Simulation summary

Within r2SCAN, Ta6W (space group C2/m) is found to have an average Bader charge of Ta of 0.15 e and an average Bader charge of W of -0.87 e. triclinic C₅H₁₆Cl₂MgO₉P₂ (space group P1̄) was studied in r2SCAN+rVV10, where its average Bader charge of Mg equals 1.79 e, its average Bader charge of H equals 0.26 e, its average Bader charge of C equals 0.00 e, its average Bader charge of P equals 3.67 e, its average Bader charge of O equals -1.43 e and its average Bader charge of Cl equals -0.22 e. Within r2SCAN, SiO2 (space group Ibam) is found to have an average Bader charge of Si of 3.37 e and an average Bader charge of O of -1.68 e. monoclinic Zr₂CuAl₃ intermetallic (space group Cm) was studied in r2SCAN, where its average Bader charge of Zr equals 1.24 e, its average Bader charge of Cu equals -1.85 e and its average Bader charge of Al equals -0.21 e.